Simulation summary

| Formula | Space group | Case | Method | Result |
|---|---|---|---|---|
| BaPdP2 | Cmcm | - | DFT-r2SCAN | unscreened plasma energy of free electrons 3.97 eV; least unscreened plasma energy over polarisations 2.09 eV; lowest plasmon 12.72 eV; plasmonic quality −ε1/ε2 at 633 nm 0.18; sunlight absorbed by an opaque piece 46 %; daylight through a 10 nm film 50 % |
| hexagonal ZnLiGe | P-6m2, no. 187 | - | r2SCAN+rVV10 | bulk modulus 61 GPa |
| tetragonal Al₅Mn₃ | I4/mmm, no. 139 | - | DFT-r2SCAN | states at the Fermi level per eV per atom of its element (Mn 3d) 0.43; states at the Fermi level per eV per atom of its element (Al 3p) 0.11 |
| TaNi6Cd | P4/mmm | -3% biaxial strain in the (001) plane, other dimensions held | LAK | density of states within about 0.2 eV of the Fermi level 0.819 states/eV per atom; energy relative to the unstrained cell 26.48 meV/atom; mean in-plane stress, positive in tension -12.54 GPa |